HLE17 gives Sc4BiSe3 (Pmmm) (+2.4% uniaxial strain along [010], other dimensions held) a density of states within about 0.2 eV of the Fermi level of 0.743 states/eV per atom. HSE06+D3(BJ) predicts that SiSTe (R-3m) (+1.5% biaxial strain in the (0001) plane, other dimensions held) has a density of states within about 0.2 eV of the Fermi level of 0.249 states/eV per atom. SCAN gives Rh3Ni2Cu (P3m1) a density of states within about 0.2 eV of the Fermi level of 1.189 states/eV per atom, a spin polarisation near the Fermi level of -18.40 % and a largest spin moment on one atom of 0.965 μB. TPSS gives PtAlGe (F-43m) (on the lattice of PtAlSn) a density of states within about 0.2 eV of the Fermi level of 0.366 states/eV per atom and a mean Fermi velocity of 8.514 10⁵ m/s. HSE12s+SOC predicts that Pb2HfNbO6 (I4mm) has a density of states within about 0.2 eV of the Fermi level of 0.310 states/eV per atom. N12-SX gives the (110) face of Mg8Au3Sn2 (Cmmm) (7.6 Å film) a density of states within about 0.2 eV of the Fermi level of 0.414 states/eV per atom. DFT (LDA) gives ScBi2Se4 (R-3m) a density of states within about 0.2 eV of the Fermi level of 0.463 states/eV per atom. DFT-PBEsol gives Cd2LaRh (Cmcm) (+3% uniaxial strain along [010], other dimensions held) a density of states within about 0.2 eV of the Fermi level of 0.567 states/eV per atom, an energy relative to the unstrained cell of 8.277 meV/atom and a uniaxial stress, positive in tension of 3.997 GPa.